DFT results

When substitutional Zn on the Al site neighboring substitutional Ca on the Al site in sapphire (Al2O3) is calculated with DFT-r2SCAN, the lowest obtained energy ΔE_min at 3.85 Å defect spacing and charge -2, measured from the closest-pair configuration is -0.22 eV.